CaAg2SnTe4 [I-42m, No. 121]; DFT (PBEsol); volume of the conventional unit cell (Z = 2): 555.2 Å³
K3Zn2F9 [P-3m1, No. 164]; DFT (r2SCAN); unit cell volume (Z = 1): 198.5 Å³